[MACE-MPA-0 (machine-learned potential)] Sc2AuAg3 (P4mm), Ag-site In (next to 5 Ag and 5 Sc), substitution level 1/12: substitution energy = 0.16 eV
[r2SCAN+SOC] Rh3NiZn4 (P4/mmm), Rh-site Au (8-fold site), substitution level 1/12: substitution energy = -0.08 eV
[HSE06] ordered Ga0.625Al0.375As (P-4m2), As-site Si (next to 1 Al and 3 Ga), substitution level 1/32 (remark: doubtful): substitution energy = 2.13 eV
[MACE-MPA-0 (machine-learned potential)] Ti4GaGeN2 (P-6m2), Ga-site Zn, substitution level 1/4: substitution energy = 0.61 eV
[HSE06] CoSn2 (cobalt distannide) (I4/mcm), Sn-site Sb, substitution level 1/16: substitution energy = 0.18 eV
[r2SCAN] Mg3Y3Cu2Zn (P31m), Cu-site Fe, substitution level 1/6: substitution energy = 1.68 eV
[rev-vdW-DF2] Sr5Ga2Bi (Fmmm), Ga-site Si, substitution level 1/8 (remark: doubtful: it includes the strain energy of another functional's geometry): substitution energy = -0.25 eV
[SevenNet-l3i5 (machine-learned potential)] A15 V3Au, vanadium-site La, substitution level 1/24: substitution energy = 2.07 eV
[r2SCAN] ordered In0.75Ga0.25As (Amm2), In-site Cd (site 2 of 4), substitution level 1/12: substitution energy = 0.92 eV
[PET-OMat-S (machine-learned potential)] Ti2TaPt3 (Imma), Ti-site Mn (next to 8 Pt, 2 Ta and 2 Ti), substitution level 1/12: substitution energy = 0.92 eV
[BEEF-vdW] TaPd2 (Immm), Pb substituting for Pd, 1 in 18 (remark: doubtful: it includes the strain energy of another functional's geometry): substitution energy = 1.80 eV
[BEEF-vdW] Ni2Ge (dinickel germanide) (P63/mmc), Ge-site As, substitution level 1/12: substitution energy = 0.37 eV
[MS-PBEl] B2 cobalt aluminide (Pm-3m), Al-site Au, substitution level 1/16 (remark: doubtful: it includes the strain energy of another functional's geometry): substitution energy = 2.31 eV
[r2SCAN] SrLaCu2As2 (P-3m1), Sr-site Sc, substitution level 1/4: substitution energy = 1.14 eV
[HSE06+D3(BJ)] NbSn4S8Se2 (P-3m1), Sb substituting for Sn (next to 3 S and 3 Se), 1 in 16 (remark: doubtful: it includes the strain energy of another functional's geometry): substitution energy = 1.23 eV
[r2SCAN+rVV10] ZrAgZnSn (Pmmm), Cd substituting for Sn, 1 in 8: substitution energy = 0.72 eV